DFT results

Q: What does PBEsol give for SrAg2Al2 (space group P4/nmm)?
A: The cell volume (10 atoms) is 214.0 Å³.